Calculated properties

monoclinic V2Ti4TlO4N4 (No. 4) / DFT-r2SCAN / volume of the conventional unit cell: 354.3 Å³ / number of atoms in the cell: 30
orthorhombic NbTaTl2O6 (No. 74) / DFT-HSE06 / volume of the conventional unit cell: 604.4 Å³ / number of formula units Z: 4